| Crystal | Space group | System | expt. | Theory | Remark | Result |
|---|---|---|---|---|---|---|
| H3C–Si–Si(O)–H dimers at +1.5% strain | - | - | - | PBE | - | strain and crowding energy E_strain+crowding 1.05 eV per dimer |
| Cs₂SiOTe₂ | P2₁/m | - | - | HSE06 | - | calculated bandgap 3.01 eV |
| Ge₇Sb₂Se₁₀ | R3̄m | - | - | HSE06 | - | calculated direct gap Eg^dir 0.31 eV |
| VMnP | Pnma | double counting: fixed, kelvin: 600 | - | PBEsol+DMFT at 600 K with a fixed double counting | - | share of the density of states projected onto magnetic ions at the poorer gap edge in dynamical mean-field theory (0 if there is no gap or a wide band sets it) 0.0 %; mean long-time local moment on manganese in dynamical mean-field theory 1.2 μB |
| Li₅OsIrSi₃ | R3m | - | - | r2SCAN | - | density 5.68 g/cc; signed distance to the hull of all other phases (positive above) 54 meV per atom; Fermi-level density of states 0.18 per eV per atom |
| Nb₆C₅ | P3₁12 | - | Nb6C5 (phase not stated): band gap = 0 eV (a metal, no gap) | r2SCAN | - | calculated bandgap 0.00 eV |
| Ga2Te5 | I4/m | - | density = 5.85 g/cm³ (tetragonal) | r2SCAN+D4 | - | density 5.80 g/cc; signed distance to the hull of all other phases (positive above) -11 meV per atom |
| NaNCS | R3m | - | - | PET-OMAD-S (machine-learned potential) | without LO-TO splitting | maximum zone-center phonon frequency (no LO-TO splitting) 2049 cm-1 |